DFT results

formula	symmetry	system	theory	remark	static permittivity
BiGaSe$_{3}$	Ama2	-	r2SCAN and r2SCAN+rVV10	-	16.7
La$_{3}$BeInS$_{7}$	P6$_{3}$	-	DFT-r2SCAN	-	18.2
Zn2Si2PAs3	C2	+1% biaxial strain in the (001) plane	DFT-r2SCAN	-	12.4
calcium thioaluminate	Cccm	-	DFT-r2SCAN	-	9.8
CuC$_{3}$N$_{3}$H$_{4}$Cl	P$\bar{1}$	-	r2SCAN and r2SCAN+rVV10	-	4.4
ordered In$_{0.8}$Al$_{0.2}$P	I$\bar{4}$m2	-	DFT-PBEsol	doubtful	13.5
ZnBe3O4	I-42m	-	DFT-r2SCAN	-	8.0
Sm$_{3}$GaO$_{6}$	Cmc2$_{1}$	-	DFT-r2SCAN	-	13.9